{"compound": "tetragonal Ba1 Ca1 O6 Ti2", "space_group": "#99", "method": "r2SCAN meta-GGA", "volume of the unit cell [Å³]": 122.1, "number of atoms in the cell": 10, "volume per atom [Å³]": 12.21}
{"compound": "monoclinic Au1 Rb1 Se2 Te1", "space_group": "#15", "method": "r2SCAN+D3(BJ)-ATM", "unit cell volume (20 atoms) [Å³]": 633.4, "volume per atom [Å³]": 31.67}
{"compound": "orthorhombic Mg5 S7 Zn2", "space_group": "#71", "method": "DFT (PBEsol)", "unit-cell volume [Å³]": 474.0, "number of atoms in the cell": 28}
{"compound": "monoclinic Ba1 Co1 O8 Te2", "space_group": "#12", "method": "DFT (PBEsol)", "cell volume V [Å³]": 382.9, "number of formula units Z": 2}